crystal & symmetry & system & theory & result \\
\hline
Sc$_2$GeS$_4$(102) slab & Pnma & outermost layer Ge, subsurface 2 S, from the bulk band edges & HSE06 & E$_{vac}$ − E$_{VBM}$ 6.24 eV \\
Pb$_4$CdS$_5$ & I4/mmm & +1% axial strain in the [100] direction & r²SCAN & electron band mass 0.26 m_0 \\
Pt$_2$RhW & Pmmn & - & r²SCAN & minimum W–Rh interatomic distance 2.68 Å; minimum Rh–Pt interatomic distance 2.71 Å \\
Al$_3$Sr$_3$N$_5$ & P$\bar{1}$ & - & r²SCAN & electron Fröhlich coupling constant 1.37; binding energy of the electron polaron 74 meV; electron polaron mass 0.44 m_0; dimensionless Fröhlich hole–phonon coupling constant 4.00; hole-polaron binding energy E$_b$ 223 meV; polaronic hole mass 7.8 m_0 \\